According to HSE06, Tl2MnScO6 (P1) has a calculated bandgap energy of 1.61 eV. According to HSE06, Mn2AgAl3 (#123) (remark: doubtful: it includes the strain energy of another functional's geometry) has a formation enthalpy of -0.07 eV atom⁻¹.